First-principles data

Within r²SCAN, Ac1 O12 Pu3 Tl2 in R-3m is found to have an energy above the ground-state hull of 79 meV per atom, a cohesive energy E_c of 5.34 eV per atom and a crystal density of 8.37 g cm⁻³. Within r²SCAN+rVV10, NaLi2InBr6 in R3 is found to have an energy above the ground-state hull of 20 meV per atom, a cohesive energy E_c of 3.03 eV per atom and a crystal density of 4.06 g cm⁻³. ordered Mg0.25Hg0.75Te in Pmn2_1 was studied in r²SCAN+rVV10, where its energy above the ground-state hull equals 18 meV per atom, its cohesive energy E_c equals 2.12 eV per atom, its crystal density equals 6.86 g cm⁻³ and its spin-orbit-corrected formation energy per atom equals -0.370 eV per atom. In3 K2 in I4/mmm was studied in r²SCAN, where its energy above the ground-state hull equals 1 meV per atom, its cohesive energy E_c equals 2.05 eV per atom and its crystal density equals 3.92 g cm⁻³. Within r²SCAN, Ba1 H2 Se1 Sr1 in Cmcm is found to have an energy above the ground-state hull of 39 meV per atom, a cohesive energy E_c of 3.52 eV per atom and a crystal density of 4.27 g cm⁻³. Within r²SCAN+U, As1 Fr1 Ni1 O4 in R-3 is found to have an energy above the ground-state hull of 0.0 meV per atom, a crystal density of 5.81 g cm⁻³ and a spin-orbit-corrected formation energy per atom of -1.629 eV per atom. C11H8Br3O7Re in P-1 was studied in r²SCAN+rVV10, where its energy above the ground-state hull equals 253 meV per atom, its cohesive energy E_c equals 4.98 eV per atom, its crystal density equals 3.00 g cm⁻³ and its spin-orbit-corrected formation energy per atom equals -0.448 eV per atom. Within r²SCAN+rVV10, C14H10N8S2 in P-1 is found to have an energy above the ground-state hull of 326 meV per atom, a cohesive energy E_c of 5.01 eV per atom and a crystal density of 1.62 g cm⁻³. Ga2 I8 Ra1 in C2/m was studied in r²SCAN+rVV10, where its energy above the ground-state hull equals 22 meV per atom, its cohesive energy E_c equals 2.70 eV per atom, its crystal density equals 4.73 g cm⁻³ and its spin-orbit-corrected formation energy per atom equals -0.921 eV per atom. Within r²SCAN, Cu1 O3 Ta1 in Pnma is found to have an energy above the ground-state hull of 102 meV per atom, a cohesive energy E_c of 6.29 eV per atom, a crystal density of 8.66 g cm⁻³ and a spin-orbit-corrected formation energy per atom of -2.212 eV per atom. manganese(III) phosphate in Pnma was studied in r²SCAN+U, where its energy above the ground-state hull equals 5 meV per atom and its crystal density equals 3.76 g cm⁻³. Experimentally, MnPO4 (Pnma) has a density of 3.4 g/cm³ (purpurite). Within r²SCAN+U+rVV10, C4H14N2O10Te2V2 in P-1 is found to have an energy above the ground-state hull of 170 meV per atom, a crystal density of 3.07 g cm⁻³ and a spin-orbit-corrected formation energy per atom of -0.907 eV per atom. BiCoIrO6 in P42nm was studied in r²SCAN+U, where its energy above the ground-state hull equals 23 meV per atom, its crystal density equals 8.72 g cm⁻³ and its spin-orbit-corrected formation energy per atom equals -1.040 eV per atom. Within r²SCAN+rVV10, BaYCuTe3 in P21/m is found to have an energy above the ground-state hull of 27 meV per atom, a cohesive energy E_c of 4.49 eV per atom, a crystal density of 5.76 g cm⁻³ and a spin-orbit-corrected formation energy per atom of -1.446 eV per atom. Within r²SCAN+U, manganese(III) hydrogen pyrophosphate in P2_1/c is found to have an energy above the ground-state hull of 0.0 meV per atom and a crystal density of 3.10 g cm⁻³. Within r²SCAN+rVV10, magnesium indium telluride in R-3m is found to have an energy above the ground-state hull of 11 meV per atom, a cohesive energy E_c of 3.04 eV per atom, a crystal density of 5.31 g cm⁻³ and a spin-orbit-corrected formation energy per atom of -0.590 eV per atom. In experiments on MgIn2Te4 (β-Cu2HgI4 type, I-42m), the density is 5.39 g/cm³.